Computed values

trigonal InAlW2O8 [P-3m1]; r2SCAN+U; energy above the ground-state hull 119 meV per atom; ρ_calc 5.40 g/cm3
monoclinic TlCuAlF6 [C2]; DFT-r2SCAN; energy above the ground-state hull 43 meV per atom; cohesive energy (E_coh) 4.39 eV/atom; ρ_calc 4.88 g/cm3; energy of formation including the spin-orbit interaction -2.720 eV/atom
rhombohedral KNa2RuCl6 [R3]; r2SCAN+rVV10; energy above the ground-state hull 66 meV per atom; cohesive energy (E_coh) 3.38 eV/atom; ρ_calc 2.65 g/cm3
orthorhombic Sr3Y2BiCu3FeO12 [Amm2]; r2SCAN+U; energy above the ground-state hull 45 meV per atom; ρ_calc 6.32 g/cm3; energy of formation including the spin-orbit interaction -2.305 eV/atom
triclinic C11H14N3O5P [P-1]; r2SCAN+rVV10; energy above the ground-state hull 332 meV per atom; cohesive energy (E_coh) 4.73 eV/atom; ρ_calc 1.55 g/cm3
monoclinic MgMn2Si4O12 [C2]; r2SCAN+U; energy above the ground-state hull 59 meV per atom; ρ_calc 3.52 g/cm3
orthorhombic K3I2Br [Immm]; r2SCAN+rVV10; energy above the ground-state hull 8 meV per atom; cohesive energy (E_coh) 2.97 eV/atom; ρ_calc 3.10 g/cm3; energy of formation including the spin-orbit interaction -1.770 eV/atom
rhombohedral BaSr2(PO4)2 [R-3m]; DFT-r2SCAN; energy above the ground-state hull 13 meV per atom; cohesive energy (E_coh) 5.85 eV/atom; ρ_calc 4.81 g/cm3